Computed values

At the r2SCAN+rVV10 level, SnZnNaPS (R3m, #160) shows a net magnetic moment of 0.00 μB/formula unit.
According to r2SCAN+rVV10, BiAgLi$_2$I$_6$ (C2, #5) has a net magnetic moment of 0.00 μB/formula unit.
According to DFT-HSE06, InP$_3$O$_9$ (P$\bar{1}$, #2) has a net magnetic moment of 0.00 μB/formula unit.
According to r2SCAN+rVV10, Pd$_3$Mn$_2$TiSb$_3$ (Imm2, #44) has a net magnetic moment of 9.01 μB/formula unit.
According to MS2, Nb$_2$Ba$_4$O$_9$ (P321, #150) has a net magnetic moment of 0.00 μB/formula unit.
At the DFT-r2SCAN level, Ag$_2$LuSi$_2$ (I4/mmm, #139) shows a net magnetic moment of 0.00 μB/formula unit.
At the DFT-r2SCAN level, Re$_3$B (Cmcm, #63) shows a net magnetic moment of 0.00 μB/formula unit.
At the DFT-HSE06 level, chalcopyrite-type LiPN$_2$ shows a net magnetic moment of 0.00 μB/formula unit.
At the DFT-r2SCAN level, PtRhP (F$\bar{4}$3m, #216) shows a net magnetic moment of 0.00 μB/formula unit.
According to PBE0, W$_2$Sc$_5$O$_{12}$ (C2/m, #12) (remark: the magnetic order is undecided) has a net magnetic moment of 0.00 μB/formula unit.
According to r2SCAN+U, Cr$_2$O$_3$ (Immm, #71) has a net magnetic moment of 0.00 μB/formula unit.
At the DFT-r2SCAN level, Sr2IrNbO6 (R32) shows a net magnetic moment of 0.00 μB/formula unit.
According to DFT-r2SCAN, Cs3CaCu2F9 (P-3m1) has a net magnetic moment of 2.00 μB/formula unit.
At the r2SCAN+D4 level, TaI$_3$F$_6$ (C2, #5) shows a net magnetic moment of 0.00 μB/formula unit.
According to r2SCAN+U, Fe$_{11}$O$_{16}$ (P2/m, #10) has a net magnetic moment of 14.00 μB/formula unit.
According to DFT-r2SCAN, Pt$_5$Pd$_4$RuMn$_2$ (Cmmm, #65) has a net magnetic moment of 13.82 μB/formula unit.
At the RPBE level, FeCo (Fd$\bar{3}$m, #227) (remark: doubtful) shows a net magnetic moment of 4.12 μB/formula unit.
At the HSEsol level, Cu12Cd6Ge5PoTe24 (C2) shows a net magnetic moment of 0.00 μB/formula unit.
According to r2SCAN+rVV10, In$_3$KAs$_2$Se$_2$ (I$\bar{4}$m2, #119) has a net magnetic moment of 0.00 μB/formula unit.
At the DFT-HSE06 level, AgCu2AsS4 (I-42m) shows a net magnetic moment of 0.00 μB/formula unit.
At the MGGAC level, AgHoTe$_2$ (P$\bar{4}$2$_1$m, #113) (remark: other calculations of this phase find no net moment) shows a net magnetic moment of 4.00 μB/formula unit.
At the DFT-r2SCAN level, TcRuO$_4$ (P2$_1$, #4) shows a net magnetic moment of 0.00 μB/formula unit.
According to vdW-DF2, Co$_2$B (I4/mcm, #140) has a net magnetic moment of 2.1 μB/formula unit.
At the DFT-r2SCAN level, In$_2$CaTe$_4$ (Cccm, #66) shows a net magnetic moment of 0.00 μB/formula unit.
At the r2SCAN+rVV10+SOC level, MnN2O2 (P-3m1) (remark: another spin order may be lower) shows a net magnetic moment of 3.00 μB/formula unit.
At the PBE+D3(BJ) level, CuNi2I6 (C2/m) (remark: not the ground state) shows a net magnetic moment of 3.47 μB/formula unit.
According to r2SCAN+rVV10, Sn$_4$CdTe$_5$ (R$\bar{3}$m, #166) has a net magnetic moment of 0.00 μB/formula unit.
According to LAK, chalcopyrite FeAgSe$_2$ (remark: in its own antiferromagnetic order) has a net magnetic moment of 0.00 μB/formula unit.
At the DFT-r2SCAN level, C54 TiSi2 (Fddd) shows a net magnetic moment of 0.00 μB/formula unit.
At the r2SCAN+rVV10 level, NaCl-type CeAs shows a net magnetic moment of 0.9 μB/formula unit.
According to DFT-r2SCAN, Li5Mn3F12 (P-1) has a net magnetic moment of 0.00 μB/formula unit.
According to DFT-r2SCAN, IrAl$_2$O$_6$ (C2, #5) has a net magnetic moment of 0.00 μB/formula unit.